Computed values

## La3RuCu [C2/m]
r²SCAN results
unscreened intraband plasma energy: 2.36 eV
lowest bare plasma energy over all polarisations: 2.12 eV
first (lowest) plasmon energy: 10.54 eV
−ε1/ε2 at 633 nm: 0.04
solar energy absorption of an opaque layer: 39 %
light transmittance τv of a 10 nm layer: 19 %